First-principles data

B1 ScN; r2SCAN; highest lattice vibrational frequency: 673 cm^-1; highest LO phonon frequency at Γ: 656 cm^-1; average phonon frequency ⟨ω⟩: 381 cm^-1; Debye characteristic temperature from the first moment of the phonon spectrum: 731 K; largest gap in the phonon spectrum: 0 cm^-1; ZPE: 70.9 meV atom⁻¹; vs measured: Debye temperature 721 K; ScN (Fm-3m): zone-centre LO phonon 677 cm⁻¹ (film)
P2/c ScTaO4(010) on a P6_3mc ZnO(10-10) substrate; r²SCAN+rVV10; separation work: 1.91 J/m²; shortest interfacial contact distance: 1.97 Å; interfacial dipole: -0.431 eV
triclinic NaPr(SeO4)2 (space group P-1, no. 2); r²SCAN shifted to the HSE06 gap; index of refraction at 589 nm for light polarized 21° from the c-axis: 1.73; index of refraction at 7° to the b-axis for a wavelength of 589 nm: 1.73; RI at 589 nm (vibration direction 15° from a): 1.79
tetragonal In2AlSb3 (space group I-4m2, no. 119), n-type conduction; HSE06+SOC; S at carrier concentration 1e+18 cm⁻³ and T = 900 K: -376 μV K⁻¹; S at carrier concentration 1e+19 cm⁻³ and T = 900 K: -248 μV K⁻¹; S at carrier concentration 1e+20 cm⁻³ and T = 900 K: -175 μV K⁻¹
orthorhombic Pb3ZnSeTe3 (space group Amm2, no. 38); PBEsol; ΔEf: -0.34 eV per atom
trigonal LaZrTaO6 (space group P-31c, no. 163), with the lattice vectors of LaTiTaO6; r²SCAN+D3(BJ)-ATM; calculated band gap Eg: 4.72 eV
wurtzite-stannite Cu2ZnGeS4 (space group Pmn2_1, no. 31); r2SCAN; frequency of the strongest Raman-active phonon: 339 cm^-1; % of total integrated Raman intensity in the dominant peak: 59; scattering efficiency per unit path length and solid angle of the strongest Raman peak: 13000 ×10⁻⁹ per cm per sr; total Raman scattering efficiency: 23000 ×10⁻⁹ per cm per sr; average electronic dielectric constant: 7.71; vs measured: Cu2ZnGeS4 (phase not stated): electronic permittivity 6.3 (Sellmeier extrapolation to infinite wavelength, spectroscopic ellipsometry)
monoclinic K2ThGeTe4 (space group P2/m, no. 10); r²SCAN+SOC; valence-band spin splitting Δv: 0.00 meV; α (VB spin splitting): 0.00 eV Å; conduction-band spin splitting: 0.00 meV; CB spin-splitting coefficient α: 0.00 eV Å
Chevrel phase EuMo6S8; r2SCAN; density of states at the Fermi level: 0.72 per eV per atom
Mg4RhZn (space group P4/mmm); SevenNet-l3i5 (machine-learned potential); bulk modulus B: 42 GPa
tetragonal Cd2GeSiN4 (space group I-42m, no. 121), with the lattice vectors of Zn2GeSiN4; PBEsol; calculated band gap Eg: 1.33 eV
trigonal KAgPuBr6 (space group P-31c, no. 163); r²SCAN+U; principal component of the electric field gradient at the potassium site: -0.42 ×10²¹ V/m²; ηQ(K): 0.33; size of the K NMR quadrupolar coupling CQ: 0.610 MHz; frequency of the uppermost K NQR line: 0.311 MHz; principal component of the electric field gradient at the silver site: 0.94 ×10²¹ V/m²; ηQ(Ag): 0.74